Mn (I-43m): theory against experiment

Band gap
- expt.: 0 eV (α, a metal, no gap)
- calculated, LDA: 0.00 eV
- calculated, r2SCAN: 0.00 eV

Heat capacity at 300 K
- expt.: 26.2 J/(mol K) (heat capacity, 293 K)
- expt.: 26.7 J/(mol K) (heat capacity, 273 to 373 K, mean over range)
- calculated, r2SCAN: 24.5 J/(K mol Mn)